With r2SCAN, we obtain for the (101) surface plane of monoclinic Mn4Co4GeSi3 (space group Pm) a surface energy of 1.81 J/m².

With r2SCAN, we obtain for the (103) surface plane of tetragonal Ag2Zn (space group I4/mmm) (Ag2Zn-terminated, with Ag2Zn beneath) a surface energy of 0.94 J/m².

Calculations on the (201) surface plane of tetragonal Ti2NbBi (space group P42/mmc) with r2SCAN yield a surface energy of 1.50 J/m².

With r2SCAN, we obtain for the (01-16) surface of Gd3O4 (space group P-3m1) a surface energy of 0.98 J/m².

With r2SCAN, we obtain for the (001) surface plane of orthorhombic Nb2Al2GeSi (space group Pmma) a surface energy of 1.11 J/m².

Calculations on the (010) surface of Os2Ga5Al (space group Cmm2) with r2SCAN yield a surface energy of 1.77 J/m².

Calculations on the (100) surface plane of tetragonal Cs2MoOCl5 (space group I4mm) (7.2 Å film) with PBEsol yield a surface energy of 0.09 J/m².

Calculations on the (100) surface of BaMnSe2 (space group Pnma) with r2SCAN+rVV10 yield a surface energy of 0.63 J/m².

With r2SCAN+rVV10, we obtain for the (100) surface of AcI3 (space group P21/m) a surface energy of 0.07 J/m².

Calculations on the (102) surface of C4H4N2 (space group Pnnm) with r2SCAN+rVV10 yield a surface energy of 0.17 J/m².

Calculations on the (001) surface plane of tetragonal BeZnSb4 (space group P41) with r2SCAN yield a surface energy of 0.39 J/m².

With r2SCAN, we obtain for the (001) surface of AlP (space group P42/mnm) (15.6 Å film) a surface energy of 0.95 J/m².

With r2SCAN, we obtain for the (100) surface plane of tetragonal ordered Zr0.75Ti0.25O2 (space group I-42m) a surface energy of 1.51 J/m².

With r2SCAN+rVV10, we obtain for the (11-20) surface of GaSnSb (space group P63mc) a surface energy of 0.66 J/m².

With r2SCAN+U, we obtain for the (10-1) surface plane of monoclinic AgFe(SeO4)2 (space group C2/m) a surface energy of 0.39 J/m².

With r2SCAN+rVV10, we obtain for the (0001) surface plane of trigonal LiGaGe2Si5As2 (space group P3m1) a surface energy of 0.36 J/m².